According to r²SCAN, In2Ge3O2 (space group P-421m) has a unit-cell volume of 293.7 Å³ and a number of atoms in the cell of 14. According to r²SCAN+rVV10, triberyllium dinitride (Be3N2) (space group P6_3/mmc) has a cell volume V (Z = 2) of 67.60 Å³ and a volume per atom of 6.760 Å³. At the OFR2 level, BaAgPO4 (space group P-42c) shows a cell volume V (14 atoms) of 269.2 Å³ and a volume per atom of 19.23 Å³. At the HSE06+D3(BJ) level, HfZrSnSe6 (space group P312) shows a unit-cell volume of 218.5 Å³, a number of formula units Z of 1 and a volume per atom of 24.28 Å³. According to r²SCAN+D3, gray antimony (Sb) has a cell volume V (hexagonal axes, 6 atoms) of 183.0 Å³. According to PW91, sulvanite-type copper vanadium selenide has a unit cell volume (Z = 1) of 177.5 Å³. According to r²SCAN, GaZr4P2Te4 (space group P2/m) has a unit cell volume (11 atoms) of 275.4 Å³. At the GGA-PBEsol level, YPb3 (space group Pm-3m) shows a cell volume V (4 atoms) of 110.9 Å³. According to mBEEF, W5NbAl2 (space group P-4m2) has a unit cell volume of 121.8 Å³, a number of formula units Z of 1 and a volume per atom of 15.22 Å³. According to GGA-PBEsol, Cs2Sn2Br5Cl (space group Pmc2_1) has a conventional cell volume of 702.3 Å³ and a number of atoms in the cell of 20. At the r²SCAN+rVV10 level, Cs4HgSb2 (space group R-3m) shows a cell volume V (hexagonal axes) of 1122 Å³ and a number of formula units Z of 3. According to r²SCAN, Co28Ni (space group I-43m) has a unit-cell volume (Z = 2) of 629.9 Å³. At the GGA-PBEsol level, infinite-layer CaCuO2 shows a volume of the conventional unit cell of 46.12 Å³ and a number of formula units Z of 1. At the r²SCAN+U level, KMn3O4 (space group I-4) shows a unit cell volume (16 atoms) of 217.3 Å³. According to DFT-LDA, Sc2Br4ICl (space group Cm) has a volume of the conventional unit cell (16 atoms) of 463.0 Å³. At the r²SCAN+rVV10 level, CsCdGaBr4 (space group P2_1/m) shows a unit cell volume of 482.6 Å³ and a number of atoms in the cell of 14. According to r²SCAN+U, CaTi3O(PO4)3 (space group P2_1/m) has a unit cell volume (Z = 2) of 497.2 Å³ and a volume per atom of 12.43 Å³. At the SevenNet-l3i5 (machine-learned potential) level, Ta3NbO10 (space group Cm) shows a unit cell volume (28 atoms) of 398.3 Å³ and a volume per atom of 14.22 Å³. According to r²SCAN, KInSe (space group Cmcm) has a unit cell volume (12 atoms) of 379.0 Å³ and a volume per atom of 31.59 Å³. According to r²SCAN+D3(BJ)-ATM, SrScAg5 (space group I-4m2) has a cell volume V (14 atoms) of 292.7 Å³ and a volume per atom of 20.91 Å³. According to HSE, A-neodymia has a volume of the conventional unit cell (5 atoms) of 77.10 Å³. According to PET-OMat-S (machine-learned potential), Li2Ga (space group Cmcm) has a unit cell volume (Z = 4) of 186.3 Å³. At the r²SCAN level, ZnAlAsS (space group R3m) shows a volume of the unit cell (hexagonal axes, 12 atoms) of 255.4 Å³ and a volume per atom of 21.28 Å³. At the PET-MAD-S 1.6 (machine-learned potential) level, AuAg9In2 (space group Cmmm) shows a cell volume of 433.7 Å³, a number of formula units Z of 2 and a volume per atom of 18.07 Å³.